{"formula": "Ba4TeSeS2", "sg": "P2/m", "xc": "GW (G0W0 from r2SCAN)", "calculated bandgap energy [eV]": 3.3}
{"formula": "TiGe2O6", "sg": "C2/c, No. 15", "xc": "HSE", "calculated bandgap energy [eV]": 5.1}
{"formula": "Au2InBS4", "sg": "I-4", "xc": "WC", "calculated bandgap energy [eV]": 0.0}
{"formula": "AlScTe3", "sg": "Ama2, No. 40", "xc": "HSE", "calculated bandgap energy [eV]": 1.4}